PdCuAg2 [Pmma] by r2SCAN => quadrupole coupling size (Cu) 5.85 MHz, highest NQR line (Cu) 3.35 MHz
SrAgAsO4 [Imma] by r2SCAN => electron density of states mass 0.59 m_e, effective density of conduction states at 300 K 1.1e+19 per cm³, distance to the next conduction band 1.64 eV, hole mass 1.3 m_e, hole density of states mass 1.4 m_e, effective density of valence states at 300 K 4.4e+19 per cm³
Ga2SiSe [I-42d], F on the Se site, in the growth that favours it most by r2SCAN with HSE06 band edges => formation energy with Fermi level at valence band top (charge +1) 1.24 eV, formation energy with Fermi level at valence band top (charge 0) 2.38 eV, formation energy with Fermi level at valence band top (charge -1) 3.19 eV
YRhZn [P-62m] by r2SCAN => interband ε2 (3 eV) 13, interband ε2 (5 eV) 7.2
Tm [R-3m] by r2SCAN => colour CIELAB (L*) 78, colour CIELAB (a*) 2, colour CIELAB (b*) 0.00, colour CIELAB (C*) 2
ZrCu5Zn7 [Imm2] by r2SCAN => elastic constant (C11) 191 GPa, elastic constant (C12) 87.2 GPa, elastic constant (C13) 89.3 GPa, elastic constant (C22) 229 GPa, elastic constant (C23) 68.0 GPa, elastic constant (C33) 231 GPa
GdThAs2 [R-3m] by r2SCAN+rVV10 => states at Fermi level with spin-orbit coupling 0.38 per eV per atom
Sc2In3 [Fdd2] by r2SCAN => interband ε2 (3 eV) 13, interband ε2 (5 eV) 10
Mg6Pd5Sn [Immm] by r2SCAN => field gradient Vzz (Sn) -3.91 ×10²¹ V/m², field gradient's asymmetry (Sn) 0.22
Ti3NbPt12 [P4/mmm] by r2SCAN => field gradient Vzz (Nb) 1.64 ×10²¹ V/m², field gradient's asymmetry (Nb) 0.00, quadrupole coupling size (Nb) 12.7 MHz, highest NQR line (Nb) 2.12 MHz
tetragonal Mn2Sb by optB88-vdW => magnetic moment 0.45 μB per atom; vs experiment: saturation moment per atom 0.627 μB (0 K, absolute saturation)
TiMoS2TeSe [P3m1], 2 + 2 superlattice by rVV10 => volume 21.7 Å³ per atom